Calculated properties

compound & space group & system & functional & result \\
\hline
HfZrO$_{4}$ & P-4m2, #115 & under an applied pressure of 5 GPa & DFT (LDA) & calculated lowest direct bandgap 4.352 eV \\
CsRbBe$_{2}$Br$_{6}$ & C2/c, #15 & - & r2SCAN+rVV10 shifted to the HSE06 gap & photon energy at which the direct absorption coefficient reaches 1 μm⁻¹ 6.05 eV; calculated absorption edge offset above E$_{g}$ 0.39 eV; photon energy at which the direct absorption coefficient reaches 10 μm⁻¹ 6.66 eV; direct optical absorption coefficient α at λ = 589 nm 0.00 per μm; η$_{max}$ of an ideal 0.5 μm thick solar cell (direct transitions only) 0.0 % \\
Al$_{2}$SbP & I-42d, #122 & - & r2SCAN + SOC & σ$_{a}$/τ (undoped, 900 K) 0.0014 ×10¹⁸ per Ω m s; intrinsic electrical conductivity in the c direction divided by the relaxation time at 900 K 0.0011 ×10¹⁸ per Ω m s \\
CoCr$_{2}$GeO$_{6}$ & R3, #146 & - & r2SCAN+U & formation energy from the elements -2.02 eV per atom \\
NaLaMgPoO$_{6}$ & P2$_{1}$/m, #11 & - & DFT (r2SCAN) & formation energy relative to the convex hull 10 meV per atom; E$_{coh}$ 4.76 eV per atom; D$_{calc}$ 6.33 g/cm³; formation energy with SOC -2.092 eV per atom \\
Cu$_{5}$CoSc$_{6}$O$_{13}$ & Amm2, #38 & - & r2SCAN+U & E(trial's own order) − E(lowest order found, collinear or not) 0.0 meV per magnetic atom; non-collinear energy gain ΔE at fixed cell and atomic positions 0.0 meV per magnetic atom; noncollinear stabilization energy relative to the most stable collinear configuration 0.0 meV per magnetic atom; noncoplanar energy gain ΔE vs. the lowest collinear or coplanar spin arrangement 0.0 meV per magnetic atom; energy of the FM state above the lowest magnetic order (collinear or noncollinear) 250 meV per magnetic atom; μ₀M (noncollinearity allowed) 0.00 T \\
FeCo5Ga2 & I4/mmm & (001) surface & DFT (r2SCAN) & specific surface energy 2.09 J/m^2 \\
NbN (100) [Fm-3m] on top of BN (100) [F-43m] & - & - & r2SCAN+rVV10 & minimum distance across the interface d$_{min}$ 1.48 Å; interface dipole Δ -1.74 eV \\
MgBeTe2 & I-42d & at 600 K & r2SCAN+rVV10 & 50% thermal conductivity accumulation frequency at 100 nm grain size 66 cm-1; 90% thermal conductivity accumulation frequency at 100 nm grain size 108 cm-1 \\
Sn$_{4}$TeS$_{3}$ & Pm, #6 & - & r2SCAN+rVV10 & bulk modulus 31 GPa \\
BaIn$_{2}$Sb & P4mm, #99 & - & r2SCAN+D4 & density of electronic states g(E) within roughly 0.4 eV on either side of the Fermi level 0.254 states/eV per atom \\
Cs2LiScI6 & P-3m1 & holes & HSE06 + SOC & thermopower at 900 K for a doping level of 1e+18 cm⁻³ 756 uV/K; thermopower at 900 K for a doping level of 1e+19 cm⁻³ 558 uV/K; thermopower at 900 K for a doping level of 1e+20 cm⁻³ 361 uV/K; thermopower at 900 K for a doping level of 1e+21 cm⁻³ 176 uV/K \\
AlBN$_{2}$ & P3m1, #156 & under an applied pressure of 2 GPa & hybrid DFT (HSE06) & calculated lowest direct bandgap 6.639 eV \\
Rb2Ag2SnSe4 & C222 & - & DFT (PBEsol) & onset of the high-absorption region (α ≥ 10/μm) 2.399 eV; optical reflectivity at a wavelength of 589 nm 21.66 %; refractive index at 589 nm 2.684; absorption index k at 589 nm 0.363; refractive index at 193 nm 1.689; absorption index k at 193 nm 1.879 \\
Pb$_{3}$CdSSe$_{3}$ & P4mm, #99 & +0.5% biaxial strain parallel to (001) & DFT (r2SCAN) & lattice strain Δd/d$_{0}$ of the (001) planes -0.147 % \\
Ac$_{3}$Al$_{2}$MoO$_{9}$ & P-3m1, #164 & - & hybrid DFT (HSE06) & calculated lowest direct bandgap 2.96 eV \\